Task: estimate the DFT-r2SCAN result for Cu₃RbS₂ (space group C2/m).
Answer: cell volume V (Z = 4) 446.6 Å³

Task: estimate the DFT-r2SCAN result for ordered Mg₀.₅Hg₀.₅ (space group P6₃/mmc).
Answer: cell volume V 87.20 Å³ and number of atoms in the cell 4

Q: What does MACE-MPA-0 (machine-learned potential) give for GeSiO₄ (space group Pc)?
A: The cell volume V is 196.0 Å³ and the number of formula units Z is 2.

Q: What does DFT-HSE06 give for Ga4As3Bi (space group P-43m)?
A: The cell volume V (Z = 1) is 200.2 Å³ and the volume per atom is 25.02 Å³.

Task: estimate the HISS result for AlLuSi₂ (space group P3̄m1).
Answer: cell volume V 149.8 Å³ and number of atoms in the cell 8

Task: estimate the DFT-r2SCAN result for SnPt₄Sr₂As₃ (space group P4̄m2).
Answer: cell volume V 207.6 Å³ and number of formula units Z 1

Task: estimate the DFT-r2SCAN result for YMn2Si2 (space group I4/mmm) (remark: doubtful).
Answer: cell volume V 158.2 Å³ and number of formula units Z 2

Task: estimate the DFT-PBEsol result for Li₄SiGeS₆ (space group P1).
Answer: cell volume V 234.4 Å³ and number of formula units Z 1

Q: What does r2SCAN+rVV10 give for YK₂RbI₆ (space group R3)?
A: The cell volume V (hexagonal axes) is 1422 Å³, the number of atoms in the cell is 30 and the volume per atom is 47.40 Å³.

Task: estimate the DFT-r2SCAN result for Pt₇RhZr₂ (space group Cmmm).
Answer: cell volume V 318.6 Å³, number of formula units Z 2 and volume per atom 15.93 Å³

Q: What does DFT (LDA) give for ordered Rb₀.₅Na₀.₅LiSe (space group P4mm)?
A: The cell volume V (6 atoms) is 137.3 Å³ and the volume per atom is 22.89 Å³.

Q: What does DFT-HSE06 give for InAl₂As₃ (space group Cmc2₁)?
A: The cell volume V is 589.7 Å³, the number of formula units Z is 4 and the volume per atom is 24.57 Å³.

Task: estimate the DFT-PBEsol result for CuKC₂ (space group P4/mmm).
Answer: cell volume V 87.88 Å³ and number of formula units Z 1

Q: What does PBE+U give for Ni₅La₃SiO₁₄ (space group P3)?
A: The cell volume V (23 atoms) is 288.4 Å³.

Task: estimate the TM result for Li₂ZrY (space group Fm3̄m).
Answer: cell volume V (Z = 4) 345.2 Å³

Task: estimate the MACE-MPA-0 (machine-learned potential) result for GaAlIn₃N₂As₃ (space group Cm).
Answer: cell volume V 412.3 Å³ and number of formula units Z 2

Q: What does DFT-PBEsol give for AuVHf₂ (space group P4/mmm)?
A: The cell volume V is 71.81 Å³ and the number of atoms in the cell is 4.

Task: estimate the DFT-r2SCAN result for RuTiSr₂O₆ (space group P4/mmm).
Answer: cell volume V 120.4 Å³ and number of atoms in the cell 10

Q: What does vdW-DF-C09 give for antifluorite sodium sulphide (space group Fm3̄m)?
A: The cell volume V is 279.7 Å³, the number of atoms in the cell is 12 and the volume per atom is 23.31 Å³.

Task: estimate the DFT-r2SCAN result for MoAu₂O₄ (space group P4₂/mcm).
Answer: cell volume V (Z = 2) 225.5 Å³

Q: What does DFT-r2SCAN give for Pt₅Rh₂Ru₇ (space group P3m1)?
A: The cell volume V (Z = 1) is 199.5 Å³ and the volume per atom is 14.25 Å³.

Q: What does DFT-PBEsol give for In4S3 (space group R-3m)?
A: The cell volume V (hexagonal axes, Z = 3) is 483.0 Å³ and the volume per atom is 23.00 Å³.

Q: What does DFT-r2SCAN give for TlCs₄I₅ (space group I4)?
A: The cell volume V is 1121 Å³ and the number of atoms in the cell is 20.

Q: What does DFT-PBEsol give for Cd5Se4Te (space group Immm)?
A: The cell volume V is 467.3 Å³ and the number of formula units Z is 2.

Q: What does DFT-r2SCAN give for HfBaAs₂ (space group P6₃/mmc)?
A: The cell volume V (8 atoms) is 210.6 Å³.

Q: What does EAM (force field) give for ordered Zr₀.₂₅Ti₀.₇₅PtPd₂ (space group I4/mmm)?
A: The cell volume V is 509.6 Å³, the number of atoms in the cell is 32 and the volume per atom is 15.92 Å³.

Q: What does DFT-PBEsol give for ThCr2Si2-type Co₂LaP₂ (space group I4/mmm)?
A: The cell volume V (10 atoms) is 153.8 Å³.

Q: What does PW91 give for wurtzite InAs (space group P63mc)?
A: The cell volume V (Z = 2) is 118.4 Å³.

Q: What does DFT-r2SCAN give for Ru₂DySi₂ (space group I4/mmm)?
A: The cell volume V (10 atoms) is 164.7 Å³.

Task: estimate the DFT-PBEsol result for SnIn₂Y (space group P4/mmm).
Answer: cell volume V (Z = 1) 96.88 Å³

Task: estimate the DFT-PBEsol result for TlSrLiCl₆ (space group P312).
Answer: cell volume V 237.0 Å³, number of formula units Z 1 and volume per atom 26.33 Å³

Task: estimate the r2SCAN0 result for TaZr₃Ca₂₃RbO₃₂ (space group Cm).
Answer: cell volume V 1735 Å³ and number of atoms in the cell 120